First-principles data

silver(III) oxide [Fdd2, no. 43] was studied in the study of doping limits (r2SCAN, against HSE06's band edges), where its p-type doping limit above the VBM equals 0.67 eV and its n-type doping limit below the conduction band minimum equals -1.26 eV.
Within DFT (r2SCAN), La8RhAu5 [I-4, no. 82] is found to have a nearest-neighbour bond length d(La–Rh) of 2.80 angstrom and a nearest-neighbour bond length d(La–Au) of 3.01 angstrom.
CuSi3P4 [Fmm2, no. 42] was studied in DFT (r2SCAN) (remark: metallic, and in good metals electrons carry most of the heat), where its K/G equals 2.08, its P-wave velocity VP equals 7.19 km s⁻¹, its transverse sound velocity equals 3.89 km s⁻¹, its Debye-averaged speed of sound equals 4.35 km s⁻¹, its TD equals 495 K and its κ_min equals 1.2 W/(m K).
Within DFT (r2SCAN), a (221) slab of PdAg [Pm-3m, no. 221] is found to have a work function Φ of 4.72 eV.